Simulation summary

Compound; Symmetry; Method; Result
Au₆LaCa₅; Cmmm, no. 65; DFT (r2SCAN); "elastic constant (C44) 25.6 GPa; elastic constant (C55) 23.4 GPa; elastic constant (C66) 21.2 GPa"
TiSrTeO₆; P312, no. 149; DFT (r2SCAN); "elastic constant (C11) 231 GPa; elastic constant (C12) 114 GPa; elastic constant (C13) 54.8 GPa; elastic constant (C33) 111 GPa; elastic constant (C44) 41.5 GPa; elastic constant (C15) -18.4 GPa"
SnTi₆N; R3̄m, no. 166; DFT (r2SCAN); "elastic constant (C11) 260 GPa; elastic constant (C12) 93.9 GPa; elastic constant (C13) 85.3 GPa; elastic constant (C33) 227 GPa; elastic constant (C44) 78.0 GPa; elastic constant (C14) 7.3 GPa"
Ni₈Mg₃Ca; R3m, no. 160; DFT (r2SCAN); "elastic constant (C11) 215 GPa; elastic constant (C12) 86.2 GPa; elastic constant (C13) 77.8 GPa; elastic constant (C33) 214 GPa; elastic constant (C44) 57.4 GPa; elastic constant (C14) -11.6 GPa"
TaPt3Zn2; P4/mmm; DFT (r2SCAN); "elastic constant (C11) 366 GPa; elastic constant (C12) 113 GPa; elastic constant (C13) 172 GPa; elastic constant (C33) 264 GPa; elastic constant (C44) 103 GPa; elastic constant (C66) 63.9 GPa"
RuBa₂O₂Se₂; C2/m, no. 12; DFT (r2SCAN); "elastic constant (C44) 24.7 GPa; elastic constant (C55) 26.3 GPa; elastic constant (C66) 34.2 GPa; elastic constant (C15) 2.9 GPa; elastic constant (C25) 2.4 GPa; elastic constant (C35) 0.6 GPa"
ZnFeSn2O6; P1; r²SCAN+U; "elastic constant (C45) -7.8 GPa; elastic constant (C46) -6.6 GPa; elastic constant (C56) -11.2 GPa"
ZnCuPdMg₃Y₃; P6̄, no. 174; DFT (r2SCAN); "elastic constant (C11) 90.9 GPa; elastic constant (C12) 42.8 GPa; elastic constant (C13) 57.3 GPa; elastic constant (C33) 84.9 GPa; elastic constant (C44) 39.8 GPa"
C₃H₃O₃N₂Br; P2₁/m, no. 11; r²SCAN+rVV10; "elastic constant (C11) 17.6 GPa; elastic constant (C12) 4.5 GPa; elastic constant (C13) 15.4 GPa; elastic constant (C22) 22.4 GPa; elastic constant (C23) 3.5 GPa; elastic constant (C33) 51.5 GPa"
In₂Zr₃Hf₃; Pmmm, no. 47; DFT (r2SCAN); "elastic constant (C11) 157 GPa; elastic constant (C12) 80.9 GPa; elastic constant (C13) 78.3 GPa; elastic constant (C22) 157 GPa; elastic constant (C23) 76.5 GPa; elastic constant (C33) 156 GPa"
Ir2(SO4)3; R-3; DFT (r2SCAN); "elastic constant (C11) 120 GPa; elastic constant (C12) 48.3 GPa; elastic constant (C13) 64.4 GPa; elastic constant (C33) 113 GPa; elastic constant (C44) 63.3 GPa; elastic constant (C14) -10.3 GPa"
PtBiAs; P213; DFT (r2SCAN); "elastic constant (C11) 224 GPa; elastic constant (C12) 62.0 GPa; elastic constant (C44) 44.7 GPa"